Calculated properties

TiV₂Se₄S₂ (P3m1)
functional: r2SCAN+rVV10
states at the Fermi level per eV per atom of its element (Ti 3d): 0.89
states at the Fermi level per eV per atom of its element (V 3d): 0.052
states at the Fermi level per eV per atom of its element (Se 4p): 0.013
states at the Fermi level per eV per atom of its element (S 3p): 0.077

Ca-Pt-Zn compound CaPt₂Zn₅ (Immm)
functional: r2SCAN
states at the Fermi level per eV per atom of its element (Ca 3d): 0.46
states at the Fermi level per eV per atom of its element (Pt 5d): 0.19
states at the Fermi level per eV per atom of its element (Zn 3d): 0.008